Q: What does r²SCAN+rVV10 give for melt-quenched amorphous SbS (atomic ratio Sb:S = 24:76) (remark: a learned potential made the glass)?
A: The phonon entropy at room temperature is 4.22 k_B per atom and the zero-point energy (ZPE) is 36.5 meV/atom.